Compound & System & Theory & Remark & Result \\
\hline
amorphous Zr2Al2O7 & interstitial N, mean over sites & hybrid DFT (HSE06) & this method failed its lab check; a learned potential made the glass & (1+/0) donor level above the valence band 2.33 eV; (1+/0) donor level below the conduction band 2.94 eV; (0/1-) acceptor level above the valence band 2.55 eV; (0/1-) acceptor level below the conduction band 2.72 eV; (1-/2-) double acceptor level above the valence band 3.49 eV; (1-/2-) double acceptor level below the conduction band 1.78 eV \\
rhombohedral Al4C3 & Al_C, Wyck. 3a, frac. coords. 0 0 0 & r2SCAN with HSE06 band edges & further charges may be stable & (3+/1+) transition level above the valence band 0.58 eV; (3+/1+) transition level below the conduction band 1.58 eV; (1+/0) donor level above the valence band 0.78 eV; (1+/0) donor level below the conduction band 1.38 eV; (0/1-) acceptor level above the valence band 1.13 eV; (0/1-) acceptor level below the conduction band 1.03 eV \\